{"formula": "CuAgAlFeS4", "sg": "P2", "case": "2 + 2 superlattice", "xc": "PBEsol", "remark": "not the ground state", "volume per atom [Å³ per atom]": 19.1}
{"formula": "Ag2Ca", "sg": "Fd-3m", "xc": "r2SCAN", "real relative permittivity (n² − k²) at 633 nm": -12, "imaginary part of the dielectric function at 633 nm": 3.8}
{"formula": "spodiosite-type Ca2AsO4Cl", "xc": "r2SCAN", "E_hull [meV per atom]": 0.0, "cohesive energy of the solid [eV atom⁻¹]": 5.05, "theoretical density [g/cm3]": 3.42, "expt.": "density = 3.41 g/cm³ (spodiosite type, orthorhombic, X-ray)"}
{"formula": "GaN/In0.1875Al0.3125Ga0.5N heterojunction on GaN(0001)", "xc": "HSE06+SOC", "remark": "this method failed a lab check: barrier for holes", "VBO (GaN − In0.1875Al0.3125Ga0.5N) [eV]": -0.0147}
{"formula": "Ga2MgGeN4", "sg": "I-42m", "case": "electrons in the conduction band", "xc": "HSE06+SOC", "largest ratio of power factor to scattering time at 300 K [×10¹⁰ W/(m K² s)]": 1.9, "largest ratio of power factor to scattering time at 600 K [×10¹⁰ W/(m K² s)]": 5.3, "largest ratio of power factor to scattering time at 900 K [×10¹⁰ W/(m K² s)]": 9.5}
{"formula": "Ge3Pb2C3", "sg": "Fmm2", "xc": "MS2", "mean density of states in a window of roughly ±0.2 eV centred on EF [states/eV per atom]": 0.034}
{"formula": "In3AsSe3", "sg": "Cm", "case": "p-type conduction", "xc": "r²SCAN+SOC", "remark": "The undoped crystal's own electrons and holes change the coefficient by 10 μV/K or more up to 10¹⁸ per cm³ at 600 K and up to 10¹⁹ at 900 K, and the second set's often at heavier doping and lower temperature too. Those values, of which some even have their sign reversed, hang on the gap, and on giving electrons and holes the same relaxation time. r2SCAN usually makes a gap too narrow. HSE06 gives these bands a gap of 0.91 eV", "largest ratio of power factor to scattering time at 300 K [×10¹⁰ W/(m K² s)]": 14, "largest ratio of power factor to scattering time at 600 K [×10¹⁰ W/(m K² s)]": 22, "largest ratio of power factor to scattering time at 900 K [×10¹⁰ W/(m K² s)]": 26}
{"formula": "In2TmLiCl6", "sg": "P2_1/c", "xc": "HSE06", "remark": "4f levels left out", "computed min. direct gap [eV]": 4.32}